ordered CaBr$_{0.5}$Cl$_{1.5}$ (space group Pm)
functional: PET-OMat-S (machine-learned potential)
unit cell volume (6 atoms): 182.3 Å³

NbMo (space group Cmmm)
functional: GGA-PBE
unit cell volume (4 atoms): 67.71 Å³

YZn$_5$ (space group P6/mmm)
functional: GGA-PBEsol
unit cell volume (Z = 1): 97.48 Å³

FeNi2O4 (space group Fd-3m)
functional: GGA-PBE
remark: doubtful
unit cell volume: 534.9 Å³
number of atoms in the cell: 56

CoAlGe (space group P4/nmm)
functional: r²SCAN+rVV10
unit cell volume (6 atoms): 83.70 Å³

Sc5SiTe4 (space group I4/m)
functional: HSE06 hybrid DFT
unit cell volume: 487.1 Å³
number of formula units Z: 2

Ra(AsF$_6$)$_2$ (space group P1)
functional: r²SCAN+rVV10
unit cell volume: 220.1 Å³
number of formula units Z: 1

LaCuSb (space group P63/mmc)
functional: r2SCAN meta-GGA
unit cell volume: 148.9 Å³
number of formula units Z: 2